Calculated properties

RbNa3Be4Cl12 (R32)
functional: r²SCAN+rVV10
cell volume V (hexagonal axes): 1569 Å³
number of atoms in the cell: 60
volume per atom: 26.15 Å³

double perovskite Ba2LuNbO6
functional: DFT-r2SCAN
cell volume V (40 atoms): 591.1 Å³
volume per atom: 14.78 Å³